r²SCAN run on tetragonal Ag5Hg2Cl9 (I4/mmm, tetragonal) finished: conventional cell volume = 781.1 Å³, number of atoms in the cell = 32, volume per atom = 24.41 Å³